Measurements on Mo (Im-3m) find a C44 of 110 GPa (single crystal, 293 K, ultrasonic). At the PBE level, Mo (space group Im-3m) shows an elastic constant C33 of 465 GPa, an elastic constant C44 of 101 GPa and an elastic constant C66 of 101 GPa.
At the r²SCANh level, HfCd8Sn4Ge3P16 (space group No. 82) shows a formation energy of -0.22 eV per atom.
According to r²SCAN+U, Rb2AgPu3O12 (space group No. 166) has an energy above hull of 101 meV/atom and a density of 6.41 g/cm³.
At the HSE06 level, K2Li4SbAs (space group No. 25) (+2.25% biaxial strain in the (001) plane) shows an onset of strong absorption (10 per μm) of 2.682 eV, a reflectance at 589 nm of 22.70 %, a refractive index at 589 nm of 2.814, an extinction coefficient at 589 nm of 0.116, a refractive index at 193 nm of 0.943 and an extinction coefficient at 193 nm of 1.606.
According to r2SCAN, LiNbO3-type PbZnO3 has an energy above hull of 12 meV/atom, a cohesive energy of 3.78 eV/atom, a density of 8.72 g/cm³ and a formation energy with spin-orbit coupling of -1.171 eV/atom.
According to r2SCAN, TiTa2NbB4 (space group No. 25) has a permittivity at 633 nm (ε1) of 1.5 and a permittivity at 633 nm (ε2) of 20.
According to r2SCAN, Ba2CaSi2O6 (space group No. 166) has an electron mass (in the ab plane) of 2.6 m_e and an electron mass (along c) of 0.67 m_e.
According to HSE06 + spin-orbit coupling, Cd3ZnSe4 (space group P-43m) has a undoped conductivity over relaxation time (900 K) of 0.00032 ×10¹⁸ per Ω m s.
Measurements on CsCdInTe3 (C2/c) find a band gap of 1.78 eV (direct). At the HSE06 level, CsCdInTe3 (space group No. 15) (on the r2SCAN+rVV10 structure) shows a computed band gap of 2.11 eV.
According to r2SCAN, Hg2Zn3Se3Te2 (space group Cm) has a formation energy of -0.50 eV per atom.
At the r²SCAN with HSE06 band edges level, O-site Cl in Au3ScO6 (space group No. 2) (site 2i at 0.24 0.69 0.15) shows a unpaired electrons (charge +1) of 0.00 and a unpaired electrons (charge 0) of 1.
According to r2SCAN, VRh4Zn2Sn (space group No. 123) (remark: metallic, and in good metals electrons carry most of the heat) has a bulk over shear modulus of 2.56, a longitudinal sound speed of 5.41 km/s, a transverse sound speed of 2.74 km/s, a mean sound speed of 3.07 km/s, a Debye temperature of 377 K and a minimum lattice thermal conductivity of 1.0 W/(m K).
At the HSE06 level, Sc5ZrP6(010) surface (space group No. 12) (16.7 Å film) shows a computed band gap of 0.00 eV.
At the r2SCAN level, MgPd5Se (space group No. 123) shows an elastic constant (C11) of 193 GPa, an elastic constant (C12) of 113 GPa, an elastic constant (C13) of 118 GPa, an elastic constant (C33) of 180 GPa, an elastic constant (C44) of 60.7 GPa and an elastic constant (C66) of 65.1 GPa.
At the r²SCAN+U level, ZnMnO2 (space group No. 33) shows a largest spin moment within a sphere of 4.03 μB, a mean spin splitting in the top 1 eV of filled states of 0.014 eV, a mean spin splitting in the bottom 1 eV of empty states of 0.00 eV and a best other order less best altermagnet of 14 meV per magnetic atom.
According to CHGNet 0.3.0 (machine-learned potential), La3Mn2O7 (space group No. 139) has a volume of 13.7 Å³ per atom.
According to r²SCAN + spin-orbit coupling, Cu3Mg2SbO6 (space group No. 167) (remark: The undoped crystal's own electrons and holes change the coefficient by 10 μV/K or more up to 10¹⁸ per cm³ at 900 K, and the second set's often at heavier doping and lower temperature too. Those values hang on the gap, and on giving electrons and holes the same relaxation time. r2SCAN usually makes a gap too narrow. HSE06 gives these bands a gap of 2.50 eV) has a undoped Seebeck coefficient (900 K) of -493 μV/K.
According to r2SCAN, HfGe3 (space group No. 63) has a density of 8.61 g/cm³, an energy above competing phases of 40 meV/atom, a cohesive energy of 4.82 eV/atom and a states at Fermi level of 0.23 per eV per atom.
At the a learned potential, on slabs that it relaxed and DFT didn't level, 2H-copper(I) chromite shows a mean surface energy of the equilibrium shape, from slabs that a learned potential relaxed and DFT didn't of 1.58 J/m², a share of the equilibrium shape on its main form of face, from slabs that a learned potential relaxed and DFT didn't of 65 %, a flatness of the equilibrium shape, from slabs that a learned potential relaxed and DFT didn't of 1, an elongation of the equilibrium shape, from slabs that a learned potential relaxed and DFT didn't of 1.607 and a sphericity of the equilibrium shape, from slabs that a learned potential relaxed and DFT didn't of 0.90.
According to HSE06, CoFe2F8 (space group No. 121) has a sizes of the largest moments within atomic spheres (Fe) of 4.08 μB and a sizes of the largest moments within atomic spheres (Co) of 2.61 μB.
At the r2SCAN level, La2Rh2Al (space group C2/c) shows an interband ε2 (0.5 eV) of 86, an interband ε2 (0.75 eV) of 51, an interband ε2 (1 eV) of 36, an interband ε2 (1.25 eV) of 29, an interband ε2 (1.5 eV) of 24 and an interband ε2 (2 eV) of 18.
According to r²SCAN with HSE06 band edges, Ga vacancy in Sr5Ga6O14 (space group P21/c) (site 4e at 0.39 0.06 0.21) (remark: further charges may be stable) has a transition level above valence band (-1/-3) of 2.46 eV and a transition level below conduction band (-1/-3) of 2.30 eV.
According to r2SCAN, RhCu5Al6 (space group No. 65) has a permittivity at 633 nm (ε1) of -2.8 and a permittivity at 633 nm (ε2) of 29.
According to r²SCAN+rVV10 with HSE06 band edges, a bilayer with LaOBr on top of HfSe2 (remark: this method failed a lab check: barrier for holes) has a hole barrier from the lower sheet into the upper of 2.02 eV.